Computed values

When Rh2MnTa in P4/mmm is calculated with r2SCAN, the unit cell volume (Z = 3) is 179.1 Å³. We ran r2SCAN on SiC in I212121 and found that its cell volume V (Z = 8) is 175.7 Å³. When Ta2NbWSe8 in Pmm2 is calculated with r2SCAN+rVV10, the conventional cell volume is 264.4 Å³ and the number of formula units Z is 1. We ran r2SCAN+rVV10 on GaZnAgS3 in I-42d and found that its volume of the unit cell is 986.4 Å³ and its number of atoms in the cell is 48. We ran r2SCAN on Pt2Mo3Ta3 in R32 and found that its unit cell volume (hexagonal axes) is 392.5 Å³, its number of atoms in the cell is 24 and its volume per atom is 16.35 Å³. When LuLi2Cl5 in I4/m is calculated with SevenNet-l3i5 (machine-learned potential), the conventional cell volume is 387.5 Å³ and the number of formula units Z is 2. We ran PET-OMAD-S (machine-learned potential) on TaWVC3 in P3m1 and found that its cell volume (6 atoms) is 60.05 Å³. We ran PET-MAD-S 1.6 (machine-learned potential) on scheelite-type yttrium arsenate in I41/a and found that its unit cell volume (24 atoms) is 280.1 Å³ and its volume per atom is 11.67 Å³. When SrCa2AgN in P4/mmm is calculated with LAK, the cell volume (5 atoms) is 128.8 Å³. When 9R perovskite barium metasilicate is calculated with PBEsol, the volume of the conventional unit cell (hexagonal axes) is 525.4 Å³ and the number of atoms in the cell is 45. When InCr2 in I4/mmm is calculated with PBEsol, the unit cell volume is 84.65 Å³, the number of atoms in the cell is 6 and the volume per atom is 14.11 Å³. When hexagonal Pd2Ge in P-62m is calculated with SOGGA, the volume of the unit cell (Z = 3) is 130.7 Å³. When Al2BeSiN4 in I-42m is calculated with HSE06, the unit cell volume is 149.8 Å³ and the number of formula units Z is 2. When ScGaO3 in R-3c is calculated with PET-OMat-S (machine-learned potential), the volume of the unit cell (hexagonal axes, Z = 6) is 359.1 Å³. When HfCuTlS3 in P21/m is calculated with r2SCAN, the unit cell volume (Z = 2) is 268.9 Å³. When Na2Sr4(O2)5 in P21/c is calculated with r2SCAN, the volume of the conventional unit cell is 454.7 Å³, the number of formula units Z is 2 and the volume per atom is 14.21 Å³. We ran BLYP on RuZrN in P4/nmm and found that its cell volume is 81.32 Å³ and its number of formula units Z is 2. We ran r2SCAN+D3(BJ) on CrB-type tantalum monoboride and found that its volume of the unit cell (8 atoms) is 88.82 Å³ and its volume per atom is 11.10 Å³. When Sn2ZnNa2S6 in Fdd2 is calculated with PBE, the unit cell volume (Z = 8) is 2346 Å³. We ran PET-OMat-S (machine-learned potential) on CoYGeSi in Cmcm and found that its volume of the conventional unit cell is 271.6 Å³, its number of formula units Z is 4 and its volume per atom is 16.97 Å³. We ran r2SCAN on MnLiP in Pbam and found that its unit cell volume (24 atoms) is 392.2 Å³. When La2GeSi in Amm2 is calculated with BEEF-vdW, the unit cell volume is 212.2 Å³ and the number of atoms in the cell is 8. When Mo4Se3Te5 in Pm is calculated with rev-vdW-DF2, the volume of the unit cell is 293.9 Å³ and the number of formula units Z is 1. When GaIn2Sc3 in P4/mmm is calculated with TM, the unit cell volume (6 atoms) is 123.6 Å³ and the volume per atom is 20.59 Å³.